Simulation summary

Within r²SCAN, GdPdIn in P-62m is found to have a saturation magnetization of 1.31 T and a DOS spin polarization at EF of -11 %.
F7 Li4 Ti1 in Imm2, No. 44 was studied in r2SCAN+U, where its saturation magnetization equals 0.081 T.
Mn1 Pd12 Ti3 in P4/mmm, No. 123 was studied in r²SCAN, where its saturation magnetization equals 0.22 T and its DOS spin polarization at EF equals 2 %.
Ba2 N1 Ni2 Sb2 in C2/m, No. 12 was studied in r²SCAN, where its saturation magnetization equals 0.025 T and its DOS spin polarization at EF equals 25 %.
In4 Mn1 Pt15 in P4/mmm, No. 123 was studied in r²SCAN, where its saturation magnetization equals 0.17 T and its DOS spin polarization at EF equals 10 %.
Within r²SCAN, At1 O7 Sr3 in Cm, No. 8 is found to have a saturation magnetization of 0.065 T.
Within r2SCAN+U, Ba2 Ir1 Mn1 O6 in Fm-3m, No. 225 is found to have a saturation magnetization of 0.17 T.
Within r²SCAN, Cr1 Ir6 Mn1 in P-6m2, No. 187 is found to have a saturation magnetization of 0.075 T and a DOS spin polarization at EF of 24 %.
Ir1 Na2 O6 Te1 in R3, No. 146 was studied in r²SCAN, where its saturation magnetization equals 0.092 T.
Cl1 F6 Rb2 W1 in P1, No. 1 was studied in r2SCAN+U, where its saturation magnetization equals 0.052 T.
Mg1 Mn1 Zn6 in Pmm2, No. 25 was studied in r²SCAN, where its saturation magnetization equals 0.37 T and its DOS spin polarization at EF equals -28 %.
Within r2SCAN+U, F5 Fe4 O3 in Imm2, No. 44 is found to have a saturation magnetization of 0.086 T.
Ba2NiF6 in Cmce was studied in r2SCAN+U, where its saturation magnetization equals 0.15 T.
Within r2SCAN+rVV10, Ba3PdAs in P21/c is found to have a saturation magnetization of 0.048 T and a DOS spin polarization at EF of 55 %.
Ca1 F11 Tc2 in I4/mcm, No. 140 was studied in r²SCAN, where its saturation magnetization equals 0.29 T and its DOS spin polarization at EF equals 100 %.
Within r2SCAN+U, F9 Tl3 V1 Zn2 in P-3m1, No. 164 is found to have a saturation magnetization of 0.16 T.
Within r²SCAN, Sc1 Tc2 U1 in P4/mmm, No. 123 is found to have a saturation magnetization of 0.037 T and a DOS spin polarization at EF of 19 %.
Within r²SCAN, Co3 Ga4 in C2/m, No. 12 is found to have a saturation magnetization of 0.38 T and a DOS spin polarization at EF of 2 %.
Within r²SCAN, Ta1 Ti3 in Pmm2, No. 25 is found to have a saturation magnetization of 0.045 T and a DOS spin polarization at EF of 2 %.
Mg30 Nb1 O32 Zn1 in P4/mmm, No. 123 was studied in r²SCAN, where its saturation magnetization equals 0.058 T.
ZrCoRhSn in F-43m was studied in r²SCAN, where its saturation magnetization equals 0.35 T and its DOS spin polarization at EF equals 100 %.
Ce1 Cu1 F5 in C2/c, No. 15 was studied in r²SCAN, where its saturation magnetization equals 0.15 T and its DOS spin polarization at EF equals 51 %.
NiPdCu in I4mm was studied in r²SCAN, where its saturation magnetization equals 0.29 T and its DOS spin polarization at EF equals -68 %.
Within r2SCAN+U+rVV10, Ca5 Cl16 Mn3 in Cm, No. 8 is found to have a saturation magnetization of 0.092 T.
Within r²SCAN, Ca8 Fe3 N8 in C2/m, No. 12 is found to have a saturation magnetization of 0.078 T and a DOS spin polarization at EF of 100 %.
Bi1 Pu3 Rb3 Se8 in C2/m, No. 12 was studied in r2SCAN+rVV10, where its saturation magnetization equals 0.33 T and its DOS spin polarization at EF equals 100 %.
Fe1 Sc1 Si2 in Cmce, No. 64 was studied in r²SCAN, where its saturation magnetization equals 0.009 T and its DOS spin polarization at EF equals -11 %.
F6 Li1 Pd1 in R-3, No. 148 was studied in r²SCAN, where its saturation magnetization equals 0.13 T and its DOS spin polarization at EF equals -100 %.
ZrV4W in F-43m was studied in r²SCAN, where its saturation magnetization equals 0.059 T and its DOS spin polarization at EF equals -20 %.
As1 Ce2 I2 in P-3m1, No. 164 was studied in r2SCAN+rVV10, where its saturation magnetization equals 0.15 T and its DOS spin polarization at EF equals 30 %.
Cr5 Mn6 V1 in Cmmm, No. 65 was studied in r²SCAN, where its saturation magnetization equals 0.29 T and its DOS spin polarization at EF equals 25 %.
Ba1 Pu2 Se4 in Cmcm, No. 63 was studied in r2SCAN+rVV10, where its saturation magnetization equals 0.27 T.